DFT results

r2SCAN gives MgCu2-type YbNi2 a Fermi-level DOS projected onto Yb 5d orbitals (per eV per Yb atom) of 0.27, a Fermi-level DOS projected onto Yb 4f orbitals (per eV per Yb atom) of 3.06 and a Fermi-level DOS projected onto Ni 3d orbitals (per eV per Ni atom) of 0.71.